First-principles data

GGA-PBE run on SnGeSi10 (Cm, monoclinic) finished: cell volume V (Z = 2) = 523.0 Å³, volume per atom = 21.79 Å³
DFT-LDA run on SrTiIrAl (F-43m) finished: unit cell volume (Z = 4) = 275.3 Å³
r²SCAN run on Sr3HfTiO7 (I4mm, tetragonal) finished: conventional cell volume = 332.2 Å³, number of atoms in the cell = 24
r2SCAN+rVV10 run on FrLiS (P4/nmm, tetragonal) finished: unit-cell volume = 160.9 Å³, number of formula units Z = 2